Formula; Symmetry; Theory; Remark; Total magnetic moment per formula unit [μB]
RuFeCTe; Pmn21; r²SCAN; -; 0.00
CoPdAu2In; P3m1; mTASK; -; 0.00
ScF3; Pnma; GGA-PBEsol; -; 0.00
Sc2TcAu; Fm-3m; LDA; -; 0.00
Fe7Ni; Pmmm; GGA-PBEsol; another spin order may be lower; 17.11
V20FeSi4C7; Cmm2; r²SCAN; the magnetic order is undecided; 1.49
Ag2MnGeS4; I-42m; GGA-PBEsol; not the ground state; 5.00
GdBi2AuO6; P2/m; r²SCAN; -; 0.00
PbMo2O6; P4/mmm; r²SCAN; -; 0.24
LaYTi2O6; Pmc21; r2SCAN+U; -; 0.00
BaTeSe2; Pm; r2SCAN+rVV10; -; 0.00
NiMn; P2/m; HSEsol; another spin order may be lower; 4.48
BaYb2NiO5; Immm; HSE; "4f moments left out; other calculations of this phase find no net moment"; 2.00
ZrTiN; Pmmn; revTPSS; -; 0.00
pyrochlore Y2Pt2O7; -; r2SCAN+rVV10; -; 0.00
BaVMnP2; F222; GGA-PBEsol; not the ground state; 1.96
hexagonal MnSb; -; r2SCAN+rVV10; -; 3.67
Pb2OClF; Cmme; r²SCAN; -; 0.00
Sr2FeO3Cl; P4/nmm; r2SCAN+U; -; 0.00
NaLiLa7Co4Zn4B4; I4mm; r2SCAN+rVV10; -; 0.00
CsMnHfSbTe2; Cmcm; r2SCAN+rVV10; -; 0.00
W4MnFeB4; P4/m; LDA; other calculations of this phase find no net moment; 3.21
CsK2Cr3Te6; C2/m; HSE; another spin order may be lower; 9.0
ZrGe; Cmcm; r²SCAN; -; 0.00